{"compound": "Mn1 Pt2", "space_group": "Immm", "method": "OFR2", "remark": "not the ground state", "cell volume V [Å³]": 87.48, "number of formula units Z": 2}
{"compound": "Cr2 Cs1 F6", "space_group": "C2/m", "method": "PBE+U", "conventional cell volume (Z = 4) [Å³]": 611.6}
{"compound": "Nb3CN2", "space_group": "Amm2", "method": "r²SCAN", "cell volume (Z = 2) [Å³]": 140.7}
{"compound": "N8 Sc5 Y3", "space_group": "P4mm", "method": "SG4", "unit cell volume [Å³]": 198.8, "number of formula units Z": 1, "volume per atom [Å³]": 12.42}
{"compound": "In1 Ir1 Sr1", "space_group": "Pnma", "method": "GGA-PBEsol", "unit cell volume (Z = 4) [Å³]": 277.4}
{"compound": "Pb3 S4 Sn1", "space_group": "Amm2", "method": "GGA-PBEsol", "volume of the unit cell (Z = 2) [Å³]": 393.6}
{"compound": "Be1 Hg3 Te4", "space_group": "P-43m", "method": "r²SCAN", "unit cell volume (8 atoms) [Å³]": 254.2, "volume per atom [Å³]": 31.78}
{"compound": "ordered Ba1.5Sr0.5HfO4", "space_group": "Amm2", "method": "MACE-MPA-0 (machine-learned potential)", "unit cell volume (28 atoms) [Å³]": 470.4, "volume per atom [Å³]": 16.80}
{"compound": "Al4 Bi1 Sb3", "space_group": "Pmm2", "method": "PBE+D3(BJ)", "unit-cell volume (8 atoms) [Å³]": 238.9}
{"compound": "rock-salt SrSe", "space_group": "Fm-3m", "method": "GGA-PBE", "conventional cell volume (8 atoms) [Å³]": 249.7}
{"compound": "Co2Cu2NiAg", "space_group": "Amm2", "method": "GGA-PBEsol", "volume of the unit cell [Å³]": 142.1, "number of atoms in the cell": 12}
{"compound": "B2 O1 S2", "space_group": "Cmc21", "method": "HSE", "unit cell volume (20 atoms) [Å³]": 254.8}
{"compound": "Cs2NbF4", "space_group": "I4/mmm", "method": "LDA", "unit cell volume (14 atoms) [Å³]": 255.5}
{"compound": "Fe1 Mn1 Ni6", "space_group": "Pmm2", "method": "GGA-PBEsol", "cell volume V (Z = 1) [Å³]": 85.51, "volume per atom [Å³]": 10.69}
{"compound": "Sr2InTaO6", "space_group": "P21/c", "method": "r²SCAN", "unit-cell volume [Å³]": 269.9, "number of atoms in the cell": 20, "volume per atom [Å³]": 13.50}
{"compound": "K2Au2ZrTe4", "space_group": "C222", "method": "GGA-PBEsol", "unit cell volume (18 atoms) [Å³]": 561.4, "volume per atom [Å³]": 31.19}
{"compound": "Ge2 Hf1 Pd1", "space_group": "P4/mmm", "method": "HSE", "unit cell volume [Å³]": 66.83, "number of atoms in the cell": 4, "volume per atom [Å³]": 16.71}
{"compound": "Li4Au2AgAl", "space_group": "R-3m", "method": "GGA-PBEsol", "cell volume (hexagonal axes, Z = 3) [Å³]": 343.5}
{"compound": "Am2 Cs2 O7 Ra1", "space_group": "I4/mmm", "method": "r²SCAN", "cell volume V [Å³]": 451.9, "number of atoms in the cell": 24}
{"compound": "As4 Cd1 Hg1", "space_group": "F222", "method": "r²SCAN+rVV10", "volume of the conventional unit cell [Å³]": 602.2, "number of formula units Z": 4}
{"compound": "Br3 Na1 V1", "space_group": "Cmcm", "method": "r²SCAN+rVV10", "volume of the unit cell [Å³]": 570.0, "number of formula units Z": 4, "volume per atom [Å³]": 28.50}
{"compound": "O2 Te1 Ti2", "space_group": "P42/nmc", "method": "r²SCAN+U", "unit cell volume (10 atoms) [Å³]": 170.3}
{"compound": "In2 S3", "space_group": "Cc", "method": "GGA-PBE", "unit-cell volume [Å³]": 561.3, "number of formula units Z": 4}
{"compound": "Ag13 Zn2", "space_group": "C2/m", "method": "r²SCAN+rVV10", "cell volume V [Å³]": 495.9, "number of atoms in the cell": 30}